HSE06 hybrid DFT gives W5CoRu5Pt (space group Imm2) a cell volume V of 340.1 Å³ and a number of formula units Z of 2.

vdW-DF3-opt1 predicts that Nb5Pb3 (space group Cmmm) has a cell volume V of 321.1 Å³ and a number of atoms in the cell of 16.

PET-OMAD-S (machine-learned potential) gives rhombohedral CdIn4P4Se (space group R3m) a volume of the unit cell (hexagonal axes, 30 atoms) of 777.6 Å³.

DFT (PBE) predicts that cubic Cs2TlLaCl6 (space group Fm-3m) has a unit-cell volume of 1628 Å³, a number of formula units Z of 4 and a volume per atom of 40.69 Å³.

r²SCAN+rVV10 gives monoclinic Ba3CuO2F4 (space group P21/m) a unit cell volume of 380.4 Å³, a number of atoms in the cell of 20 and a volume per atom of 19.02 Å³.

PBE+D3(BJ) gives trigonal Ga4SeS3 (space group P3m1) a unit cell volume of 177.7 Å³, a number of formula units Z of 1 and a volume per atom of 22.21 Å³.

r2SCAN meta-GGA gives hexagonal TiBC (space group P63/mmc) a unit cell volume (Z = 2) of 48.68 Å³.

MACE-MPA-0 (machine-learned potential) gives tetragonal Ni5GaAs (space group P4/mmm) a unit cell volume (Z = 1) of 86.41 Å³.

r2SCAN meta-GGA gives cubic VMo2Cr (space group Fm-3m) a cell volume V (Z = 4) of 222.4 Å³.

r²SCAN+rVV10 gives tetragonal UNI (space group P4/nmm) a conventional cell volume (Z = 2) of 143.9 Å³ and a volume per atom of 23.98 Å³.

r2SCAN meta-GGA gives monoclinic In6P4SbAs (space group Cm) a unit cell volume of 663.9 Å³ and a number of atoms in the cell of 24.

r2SCAN meta-GGA gives wurtzite cadmium selenide a conventional cell volume of 115.4 Å³, a number of atoms in the cell of 4 and a volume per atom of 28.85 Å³.

HSE06 hybrid DFT gives YGaCO (space group P63mc) a unit cell volume (8 atoms) of 108.7 Å³.

r2SCAN meta-GGA gives monoclinic Na2CoSn5 (space group C2) a unit cell volume of 833.0 Å³ and a number of formula units Z of 4.

DFT (PBEsol) predicts that triclinic HfTaW2C4 (space group P-1) has a unit cell volume (Z = 1) of 86.88 Å³.

r²SCAN+rVV10 gives cubic TaW (space group Fd-3m) a unit-cell volume (Z = 8) of 266.0 Å³ and a volume per atom of 16.62 Å³.

r2SCAN meta-GGA predicts that orthorhombic LiIn(CN2)2 (space group Pbcn) has a volume of the unit cell (Z = 4) of 379.2 Å³.

r2SCAN meta-GGA predicts that LaYNi3 (space group Cmc21) has a unit cell volume of 362.8 Å³ and a number of atoms in the cell of 20.

CHGNet 0.3.0 (machine-learned potential) gives rhombohedral HgZnTe2 (space group R-3m) a unit cell volume (hexagonal axes) of 322.1 Å³ and a number of formula units Z of 3.

HSE06+D3(BJ) predicts that triclinic C16H4F6P2S2 (space group P-1) has a cell volume V (Z = 1) of 374.1 Å³ and a volume per atom of 12.47 Å³.

HSE06 hybrid DFT predicts that rhombohedral CdHg3Se3Te (space group R3m) has a unit cell volume (hexagonal axes) of 740.1 Å³ and a number of formula units Z of 3.

r2SCAN meta-GGA gives rhombohedral Hf3Fe4Al (space group R-3m) a volume of the unit cell (hexagonal axes, 24 atoms) of 341.9 Å³.

MACE-MPA-0 (machine-learned potential) predicts that monoclinic Ce2NiGe (space group P21/m) has a unit cell volume (Z = 2) of 181.6 Å³.

r2SCAN meta-GGA predicts that tetragonal WMo2Tc3Al (space group P4/mmm) has a unit cell volume of 208.0 Å³ and a number of atoms in the cell of 14.

r2SCAN meta-GGA gives rhombohedral LAO a unit cell volume (hexagonal axes) of 326.4 Å³ and a number of formula units Z of 6.

r²SCAN+U gives MnTiO4 (space group P4/m) a conventional cell volume (24 atoms) of 290.6 Å³ and a volume per atom of 12.11 Å³.

r2SCAN meta-GGA predicts that hexagonal niobium phosphide (space group P-6m2) has a unit cell volume (Z = 1) of 32.04 Å³ and a volume per atom of 16.02 Å³.

HSE06 hybrid DFT gives rhombohedral Rb2HgF4 (space group R3m) a cell volume (hexagonal axes, Z = 3) of 461.6 Å³ and a volume per atom of 21.98 Å³.

PBE+D3 gives rhombohedral PbSi4C5 (space group R3m) a volume of the unit cell (hexagonal axes) of 352.9 Å³, a number of atoms in the cell of 30 and a volume per atom of 11.76 Å³.

r²SCAN+rVV10 gives hexagonal Sc2O2Se (space group P63/mmc) a unit-cell volume of 141.8 Å³ and a number of atoms in the cell of 10.

r2SCAN meta-GGA gives orthorhombic VReB2 (space group Amm2) a volume of the conventional unit cell (8 atoms) of 75.20 Å³ and a volume per atom of 9.400 Å³.

PET-OMAD-S (machine-learned potential) gives YRu6P4 (space group P-6m2) a unit cell volume of 150.6 Å³, a number of formula units Z of 1 and a volume per atom of 13.69 Å³.